{"formula": "Ba4Se3Te", "sg": "No. 47", "xc": "DFT (PBEsol)", "unit cell volume [Å³]": 294.5, "number of atoms in the cell": 8}
{"formula": "Ta5Mo4Fe intermetallic", "sg": "No. 166", "xc": "DFT (r2SCAN)", "volume of the conventional unit cell (hexagonal axes) [Å³]": 486.0, "number of formula units Z": 3}
{"formula": "CdGa2SiSb4", "sg": "No. 121", "xc": "r2SCAN+rVV10", "unit cell volume [Å³]": 467.0, "number of atoms in the cell": 16}
{"formula": "Pb3Cu3Sb2WO14", "sg": "No. 150", "xc": "DFT (PBE)", "unit cell volume [Å³]": 358.6, "number of formula units Z": 1}